DFT results

Ta6VW [I4/mmm, #139] by r²SCAN -> energy above hull 37 meV/atom, cohesive energy 7.58 eV/atom, states at Fermi level 0.89 per eV per atom, unenhanced Sommerfeld coefficient 16.80 mJ/(mol K²), density 15.83 g/cm³, formation energy with spin-orbit coupling -0.032 eV/atom
amorphous B20Co51Fe29 by r²SCAN (remark: a learned potential made the glass) -> vibrational entropy at 300 K 3.01 k_B per atom, zero-point energy 48.7 meV/atom
SrAlSi [P6_3/mmc, #194] by r²SCAN -> energy above hull 0.0 meV/atom, cohesive energy 3.81 eV/atom, states at Fermi level 0.41 per eV per atom, unenhanced Sommerfeld coefficient 2.91 mJ/(mol K²), density 3.17 g/cm³ [lab value: SrAlSi (phase not stated): Sommerfeld coefficient 5.4 mJ/(mol K²)]
ZnMn2GaO6 [P1, #1] by r2SCAN+U -> vibrational entropy (50 K) 6 J/(mol K), vibrational entropy (100 K) 33 J/(mol K), vibrational entropy (200 K) 103 J/(mol K), vibrational entropy (298 K) 170 J/(mol K), vibrational entropy (600 K) 319 J/(mol K), vibrational entropy (1000 K) 440 J/(mol K)